Computed values

Compound & Space group & Theory & Lowest optic-mode frequency ω_opt,min [cm-1] \\
\hline
V5O12 & P2_1/c & r2SCAN+U & 41 \\